Computed values

| Crystal | Space group | Method | Remark | Result |
|---|---|---|---|---|
| Cu$_3$O$_6$As | No. 36 | r²SCAN | Some of its fitted couplings may be false, so none of these values can be relied on | θ$_{CW}$ 20 K |
| intermetallic CaAu$_2$Sn | No. 194 | r²SCAN | - | Au–Sn nearest-neighbor distance 2.87 Å; Ca–Au nearest-neighbor distance 3.09 Å |
| Cs$_3$TeO$_4$F | No. 215 | r²SCAN+SOC | - | valence-band spin splitting 7 meV; spin-splitting energy ΔE (CB) 0.00 meV |
| TeCl$_4$ | No. 15 | r²SCAN-L | - | theoretical band gap 3.10 eV |